compound & symmetry & theory & absorption of a small sphere in water (400 to 700 nm) [μm²/μm³] & absorption of a small sphere in water (700 to 1350 nm) [μm²/μm³] \\
\hline
AuPd$_{3}$Ni$_{2}$ & P4/mmm & r2SCAN & 17 & 3.8 \\
Ga$_{2}$ZnPt$_{9}$ & P4/mmm & r2SCAN & 10 & 4.5 \\